Computed values

r2SCAN+rVV10 run on RhTe2Zr (P21/c, No. 14) finished: Rh-4d N(E_F) per eV per Rh atom = 1.10, Zr-4d N(E_F) per eV per Zr atom = 0.52, Te-5s N(E_F) per eV per Te atom = 0.016, Te-5p N(E_F) per eV per Te atom = 0.49
r2SCAN run on ZrNbSi2 (Pmc21) finished: Zr-4d N(E_F) per eV per Zr atom = 0.57, Nb-4d N(E_F) per eV per Nb atom = 0.84, Si-3p N(E_F) per eV per Si atom = 0.12